DFT results

| compound | symmetry | method | N(EF) [per eV per atom] |
|---|---|---|---|
| Tl2PtI5 | Fmmm | r²SCAN+rVV10 | 0.063 |